Simulation summary

With r2SCAN, we obtain for Pd in dilute solid solution in δ-TaN (remark: it replaces Ta; with a chemical potential of -0.6 eV for the replaced atom) a heat of solution with respect to the pure elemental solute of 0.28 eV.
Calculations on BiZrY (I4/mmm, No. 139) with r2SCAN+rVV10 yield a minimum Zr–Zr interatomic distance of 3.05 angstrom, a minimum Y–Bi interatomic distance of 3.13 angstrom and a minimum Zr–Bi interatomic distance of 3.13 angstrom.
Calculations on MoMgLa2O6 (P2_1/c, No. 14) with r2SCAN+U yield an energy above the hull (EAH) of 0.0 meV atom⁻¹ and a density ρ of 6.44 g/cc.
With r2SCAN, we obtain for ordered CoGa0.5Al0.5 (Fm-3m, No. 225) a log-log slope of magnetic moment versus volume of 4.28 and a B of 175 GPa.
Calculations on Cs(O2)4 (C2/m) with r2SCAN yield a log-log slope of magnetic moment versus volume of 0.31 and a B of 10.9 GPa.
With MN15, we obtain for Sr2LiO6I (R-3, No. 148) a calculated VBM–CBM gap of 6.55 eV.
Calculations on AgPtF6 (P-1) with r2SCAN yield an elastic constant C24 of -8.2 GPa, an elastic constant C25 of 6.1 GPa, an elastic constant C26 of 1.0 GPa, an elastic constant C34 of 4.5 GPa, an elastic constant C35 of 1.3 GPa and an elastic constant C36 of 1.2 GPa.
Calculations on AuMo2Se4 (Fd-3m, No. 227) (cell parameters taken from Cr2AuSe4) with r2SCAN yield a DOS near EF (about ±0.4 eV) of 0.423 states/eV per atom, a spin polarisation in the vicinity of the Fermi level of 73.02 %, a Voigt–Reuss–Hill shear modulus of 10.94 GPa, an isotropic Young's modulus in the Voigt–Reuss–Hill (VRH) scheme of 31.82 GPa, a c11 of 121.8 GPa and a c12 of 113.4 GPa.
Calculations on YCaNaF6 (P3, No. 143) with r2SCAN+rVV10 (remark: doubtful: it includes the strain energy of another functional's geometry) yield a ΔEf of -4.17 eV/atom.
Calculations on Cu2PbSrO2S2 (P3m1, No. 156) with optB88-vdW yield a DOS near EF (about ±0.2 eV) of 0.833 states/eV per atom.
Calculations on IrNiTe4 (P2/m, No. 10) with r2SCAN+rVV10 yield a reflectivity for light of wavelength 450 nm of 49 %, a reflectivity for light of wavelength 550 nm of 55 %, a reflectivity for light of wavelength 633 nm of 59 % and a reflectivity for light of wavelength 650 nm of 59 %.
With r2SCAN, we obtain for ZrTm3Li3S8 (R-3m, No. 166) (remark: 4f levels left out) an energy above the hull (EAH) of 1 meV atom⁻¹ and a density ρ of 4.67 g/cc.